Calculated properties

- orthorhombic Ir1 Pd1 in Fddd: PET-OMat-S (machine-learned potential) cell volume 235.6 Å³, number of atoms in the cell 16
- HfZrN2 in P-6m2: PBEsol volume of the unit cell 185.1 Å³, number of formula units Z 4, volume per atom 11.57 Å³
- tetragonal ordered Cs$_{0.5}$Rb$_{0.5}$MgSb in P4mm: PET-OMAD-S (machine-learned potential) cell volume 205.4 Å³, number of atoms in the cell 6
- alpha-SnO in P4/nmm: r2SCAN+rVV10 volume of the conventional unit cell 68.64 Å³, number of atoms in the cell 4, volume per atom 17.16 Å³
- tetragonal Mo1 Ta2 W2 in I4mm: PBEsol unit cell volume 162.6 Å³, number of formula units Z 2, volume per atom 16.26 Å³
- Cs3TaS4 in I-42m: LDA unit cell volume (16 atoms) 662.0 Å³
- hexagonal Al1 As1 in P6$_3$/mmc: PBEsol unit cell volume 87.57 Å³, number of formula units Z 2
- In2GaAlAs4 in Cm: MACE-MPA-0+D3(BJ) (machine-learned potential) volume of the unit cell (16 atoms) 409.6 Å³, volume per atom 25.60 Å³